DFT results

When Cs3CaGe2Br9 (P-3m1) is calculated with HSE, the calculated minimum vertical gap between the valence and conduction bands is 2.80 eV and the calculated Eg (with SOC) is 2.76 eV.

When NaBaFeH6 (F-43m) is calculated with HSE, the calculated minimum vertical gap between the valence and conduction bands is 3.18 eV.